{"compound": "potassium hydrosulfide", "space_group": "P2₁/m", "method": "r²SCAN+rVV10", "magnetic moment per formula unit [μB]": 0.00}
{"compound": "Ba2 O6 Sn1 Te1", "space_group": "R3̄", "method": "r²SCANh", "magnetic moment [μB per formula unit]": 0.00}
{"compound": "Pt2 Se4 Te2 V1", "space_group": "C2/m", "method": "r²SCAN+rVV10", "remark": "another spin order may be lower", "total magnetic moment per formula unit [μB]": 1.72}
{"compound": "RuCu2Ga7", "space_group": "P4/mnc", "method": "r²SCAN", "total magnetic moment [μB per formula unit]": 0.00}
{"compound": "intermetallic Sc₆Mn₅Al₇", "space_group": "P6₃/mcm", "method": "r²SCAN", "magnetic moment per formula unit [μB]": 7.91}
{"compound": "Ag2SnTeSe2", "space_group": "Cmc21", "method": "r²SCAN+rVV10", "magnetic moment per formula unit [μB]": 0.00}
{"compound": "barium indium nitride Ba₂InN", "space_group": "Cmcm", "method": "r²SCAN+rVV10", "M_tot per f.u. [μ_B]": 0.00}
{"compound": "Cu15 N16 S16 Zr16", "space_group": "R3m", "method": "r²SCAN", "magnetic moment per formula unit [μB]": 0.00}